ZnCa2O3 (Cmc2_1), P-for-O substitution (P_O) (4-fold site), 1 in 24 / DD-PBE0 / calculated HOMO-LUMO energy gap ΔE_HL: 2.314 eV / net spin magnetisation per cell: 1 Bohr magnetons / maximum site-projected spin moment: 0.310 Bohr magnetons
SnGeSi12 (R3m), neutral interstitial O (O_i), 56-atom cell / GFN1-xTB (tight binding) / calculated HOMO-LUMO energy gap ΔE_HL: 0.027 eV
ZrCl2I2 (P2/c), neutral Cu interstitial, 30-atom cell / HSE06+D3(BJ) / calculated HOMO-LUMO energy gap ΔE_HL: 0.067 eV / maximum site-projected spin moment: 0.265 Bohr magnetons
stannite HgCu2GeS4, Be-for-Cu substitution (Be_Cu), 1 in 8 / SOGGA / calculated HOMO-LUMO energy gap ΔE_HL: 0.000 eV
Ti3ZrC2Se2 (P3m1), neutral Se-on-Ti antisite (Se_Ti) (site 1 of 3), 32-atom cell / r2SCAN+D3(BJ) / calculated HOMO-LUMO energy gap ΔE_HL: 0.000 eV
RuAl2 (Fddd) / r2SCAN+rVV10+SOC / calculated HOMO-LUMO energy gap ΔE_HL: 0.169 eV
In6P2As3Sb (P1), neutral As-on-In antisite (As_In) (site 6 of 6), 24-atom cell / hybrid DFT (HSE06) / calculated HOMO-LUMO energy gap ΔE_HL: 0.000 eV
Li3VF6 (C2/c), neutral Li vacancy (site 5 of 5), 60-atom cell / HISS / calculated HOMO-LUMO energy gap ΔE_HL: 0.545 eV / net spin magnetisation per cell: 11 Bohr magnetons / maximum site-projected spin moment: 1.647 Bohr magnetons